Simulation summary

## trigonal CsLaHgCl6 in P-31c
r2SCAN+rVV10 results
unit cell volume (Z = 2): 651.6 Å³

## hexagonal W5RuN6 in P-6m2
HSE06 results
cell volume: 120.8 Å³
number of formula units Z: 1

## tetragonal CeEuV2O8 in I-4m2
r2SCAN results
unit cell volume: 343.7 Å³
number of atoms in the cell: 24

## Ti3Co2Ga3 in P4/mmm
r2SCAN results
conventional cell volume: 112.2 Å³
number of atoms in the cell: 8

## trigonal Rb3Nb5O14 in P31m
r2SCAN results
unit cell volume (22 atoms): 332.0 Å³

## tetragonal zircon BiVO4
r2SCAN results
volume of the conventional unit cell: 343.6 Å³
number of atoms in the cell: 24

## MoSi7C8 in P3m1
r2SCAN results
volume of the unit cell: 170.3 Å³
number of formula units Z: 1

## Li4Mn2P3 in C222
r2SCAN results
volume of the conventional unit cell: 583.6 Å³
number of atoms in the cell: 36
volume per atom: 16.21 Å³

## rhombohedral FePt2Sn4 in R-3m
r2SCAN results
volume of the unit cell (hexagonal axes, 21 atoms): 440.2 Å³

## Cu2ZnGeTe2Se2 in P1
r2SCAN results
cell volume V: 195.1 Å³
number of atoms in the cell: 8
volume per atom: 24.39 Å³

## Li2IBr in R-3m
r2SCAN results
volume of the unit cell (hexagonal axes, 12 atoms): 287.5 Å³

## Ta3Nb2Au in P4/mmm
r2SCAN+SOC results
unit cell volume (Z = 1): 107.0 Å³

## hexagonal B6N5P in P-62m
GFN1-xTB (tight binding) results
unit cell volume: 118.3 Å³
number of formula units Z: 1

## Cd5Se2Te3 in Imm2
HSE06 results
cell volume: 653.4 Å³
number of atoms in the cell: 20

## hexagonal Ru3Ni in P-6m2
r2SCAN results
unit cell volume (Z = 1): 51.56 Å³

## orthorhombic V3BO6 in Pnma
r2SCAN results
unit cell volume (Z = 4): 378.4 Å³

## Nb4C3S in P63/mmc
r2SCAN results
unit cell volume (16 atoms): 198.6 Å³

## monoclinic TiNb8 in C2/m
PET-MAD-S 1.6 (machine-learned potential) results
unit-cell volume (18 atoms): 325.8 Å³

## tetragonal Sr2HfZrO6 in I4/m
PBEsol results
unit-cell volume: 272.0 Å³
number of atoms in the cell: 20

## epsilon-TeI4
PBE results
unit cell volume (Z = 16): 4103 Å³

## rhombohedral BaMgAu2 in R-3m
SOGGA results
unit-cell volume (hexagonal axes): 308.2 Å³
number of atoms in the cell: 12

## monoclinic Pb3Bi(PO4)3 in Cc
r2SCAN0 results
volume of the unit cell: 1119 Å³
number of formula units Z: 4

## B2 IrAl in Pm-3m
MS2 results
unit-cell volume: 26.62 Å³
number of formula units Z: 1

## rhombohedral Al2PSb in R-3m
PBEsol results
volume of the unit cell (hexagonal axes, 12 atoms): 231.4 Å³